| Crystal | Symmetry | Case | Theory | Remark | Result |
|---|---|---|---|---|---|
| zinc blende AsGa | - | F substituting for As (F_As) | r²SCAN with HSE06 band edges | - | free-to-bound emission linewidth at 300 K (electron capture in charge state +2) 0.31 eV |
| CaGeN₄SiZn | I-4, no. 82 | - | DFT (r2SCAN) | - | E_form -0.76 eV per atom |
| Co₂GdSi₂ | I4/mmm, no. 139 | - | DFT (r2SCAN) | - | Si 3p orbital occupancy per atom 2.9; occupied Si 3p band centre relative to EF -3.67 eV |
| In₃LaPt | I4mm, no. 107 | - | PET-OMAD-S (machine-learned potential) | doubtful: it relaxed to a cell whose proportions differ from the given one's by over 8% | bulk modulus B 72 GPa |
| CuGa₄La | Cmcm, no. 63 | - | DFT (r2SCAN) | - | hyperbolic spectral bandwidth Δ(ħω) 0.00 eV; average imaginary part of the interband relative permittivity (800–2500 nm) 61 |
| Co₄In₉Y₁₁ | Cmmm, no. 65 | - | DFT (r2SCAN) | - | Co-site Vzz 1.03 ×10²¹ V/m²; asymmetry parameter of the electric field gradient at Co 0.82; Co quadrupolar coupling constant CQ (absolute value) 10.5 MHz; maximum cobalt nuclear quadrupole resonance (NQR) frequency 2.09 MHz |
| Al₂CuY | R-3m, no. 166 | - | DFT (r2SCAN) | - | C11 169 GPa; C12 54.7 GPa; C13 55.9 GPa; C33 188 GPa; C44 65.7 GPa; C14 -8.9 GPa |
| In0.8125Al0.1875As/In0.875Ga0.125As on InAs(001) | - | - | HSE06 + SOC | - | conduction band discontinuity ΔEc (positive if higher in In₀.₈₇₅Ga₀.₁₂₅As) -0.244 eV; valence band discontinuity ΔEv (positive if higher in In₀.₈₁₂₅Al₀.₁₈₇₅As) -0.089 eV; calculated Eg(In₀.₈₁₂₅Al₀.₁₈₇₅As) 0.589 eV; calculated Eg(In₀.₈₇₅Ga₀.₁₂₅As) 0.256 eV |
| GaInO₄Zn | R3m, no. 160 | - | DFT (r2SCAN) | - | average linear coefficient of thermal expansion (CTE) at 1000 K 7.9 ppm/K; average linear coefficient of thermal expansion (CTE) at 1300 K 8.0 ppm/K |
| Ba2CrNpO6 | Fm-3m | - | r²SCAN+U | - | minimum Cr–O interatomic distance 2.02 Å; minimum Np–O interatomic distance 2.14 Å; minimum Ba–O interatomic distance 2.94 Å |
| Ag2GaBO4 | P-1 | - | DFT (r2SCAN) | - | calculated band gap 1.17 eV |
| BCrZr | P4/nmm, no. 129 | - | DFT (r2SCAN) | - | unscreened plasma frequency 4.20 eV; root-mean-square Fermi velocity 3.81 ×10⁵ m/s; λ × ρ0 12.1 ×10⁻¹⁶ Ω m²; smallest intraband plasma frequency 2.85 eV; Drude plasma energy (maximum over directions) 4.73 eV; best-axis ρλ 9.43 ×10⁻¹⁶ Ω m² |